Simulation summary

crystal, space group, method, other spins edge below the valence band top [eV], other spins edge above the conduction band bottom [eV]
Na5FeF8, Cmmm, r2SCAN+U, 0.60, 2.63
Mn3(SeO3)4, P-1, r2SCAN+U+rVV10, 1.18, 1.81
Na3MnF7, Cm, r2SCAN+U, 0.01, 0.86
C12H12Eu2O16, P-1, r2SCAN+rVV10, 0.09, 2.96
K4LaNp3S8, R-3m, r2SCAN+rVV10, 2.17, 0.41
spinel magnesium thiochromite, -, r²SCAN, 0.21, 0.19
KMnVCl6, P312, r2SCAN+U+rVV10, 1.25, 1.30
K3Sc2CrSe6, C2/m, r2SCAN+rVV10, 0.04, 0.23
Ba3VO6, Cmc2_1, r²SCAN, 0.46, 2.74
Tl2BaFe3F12, C2/m, r2SCAN+U, 1.58, 0.09
Na3NiSiO4(CO3), P2_1/m, r2SCAN+U, 0.03, 2.03
C8H11ClCoN3O5P, C2/m, r2SCAN+rVV10, 0.27, 0.39
BaCr(PO4)2, P-3, r2SCAN+U, 0.44, 1.97
Sr2CrO4Cl, Pbcm, r2SCAN+U, 2.06, 0.87
TiV3O9, Cc, r2SCAN+U, 2.25, 0.28
Fe3TiSb2(PO4)6, P1, r2SCAN+U, 1.74, 0.02